Computed values

crystal & space group & functional & total spin moment [μB per formula unit] \\
\hline
tetragonal Ba$_4$Au & #141 & r²SCAN & 0.49 \\